{"formula": "Ag2HgCl5", "sg": "C2/c", "xc": "r2SCAN+rVV10", "remark": "the magnetic order is undecided", "net magnetic moment [μB/formula unit]": 0.00}
{"formula": "PbAs2O6", "sg": "P-31m", "xc": "DFT-r2SCAN", "magnetic moment [μB/formula unit]": 0.00}
{"formula": "NbFeSb", "sg": "F-43m", "xc": "B3LYP", "total magnetization [μB per formula unit]": 0.00}
{"formula": "CsLiBe2As2", "sg": "P-3m1", "xc": "r2SCAN+rVV10", "total magnetic moment [μB per formula unit]": 0.00}
{"formula": "Cr3Fe5", "sg": "Cmmm", "xc": "DFT-PBEsol", "remark": "doubtful; another spin order may be lower", "net moment [μB/formula unit]": 3.14}
{"formula": "Rb2TcO4", "sg": "Pnma", "xc": "DFT-r2SCAN", "magnetic moment per formula unit [μB]": 1.00}
{"formula": "Mn2Ta2O7", "sg": "C2/m", "xc": "r2SCAN+U", "magnetic moment [μB/formula unit]": 0.00}
{"formula": "LiTlP2S6", "sg": "P312", "xc": "optB86b-vdW", "magnetic moment [μB/formula unit]": 0.00}
{"formula": "Ca5Zr3F22", "sg": "P2_12_12", "xc": "r2SCAN+rVV10", "net magnetic moment [μB/formula unit]": 0.00}
{"formula": "CrNiAuPd", "sg": "Pmmm", "xc": "DFT-r2SCAN", "remark": "another spin order may be lower", "M_tot per f.u. [Bohr magnetons]": 3.29}
{"formula": "Ge7RuF32", "sg": "I-43m", "xc": "optB86b-vdW", "net magnetic moment [μB/formula unit]": 0.00}
{"formula": "Ru4Co3Ir5", "sg": "C2", "xc": "TM", "remark": "another spin order may be lower", "total spin moment per formula unit [μB]": 2.67}